Computed values

Formula & Symmetry & Theory & Result \\
\hline
sodium bismuth fluoride Na$_2$BiF$_6$ & P4$_2$/mnm & r²SCAN & unit cell volume 278.3 Å³; number of formula units Z 2 \\
intermetallic CaAlYZn & P4mm & SOGGA & conventional cell volume 92.39 Å³; number of formula units Z 1 \\
intermetallic YNiAl$_2$ & Cmcm & GGA-PBEsol & cell volume V (Z = 4) 277.6 Å³ \\
Al$_2$Cu$_2$Se$_3$S & C2 & GGA-PBEsol & cell volume 326.5 Å³; number of formula units Z 2 \\
chromium silver telluride CrAg$_3$Te$_4$ & P-42m & r²SCAN & cell volume 229.5 Å³; number of atoms in the cell 8 \\
intermetallic MnAuCuAl & F-43m & MACE-MPA-0 (machine-learned potential) & unit-cell volume (Z = 4) 236.7 Å³; volume per atom 14.79 Å³ \\
Ba$_2$GeO$_4$ & I4/mmm & vdW-DF-C09 & cell volume 209.0 Å³; number of atoms in the cell 14 \\
lanthanum lead chloride La$_5$Pb$_3$Cl & P6$_3$/mcm & PET-OMat-S (machine-learned potential) & unit cell volume 574.5 Å³; number of atoms in the cell 18 \\
3R-TaS$_2$ & - & PBE+rVV10L & conventional cell volume (hexagonal axes, 9 atoms) 177.7 Å³; volume per atom 19.75 Å³ \\
La2YAlO6 & P-6m2 & r²SCAN & volume of the unit cell (10 atoms) 151.7 Å³ \\
platinum germanide PtGe$_3$ & R-3m & r²SCAN & unit cell volume (hexagonal axes, Z = 6) 486.5 Å³ \\
CuScSe2 & P3m1 & r²SCAN & unit cell volume (4 atoms) 83.56 Å³ \\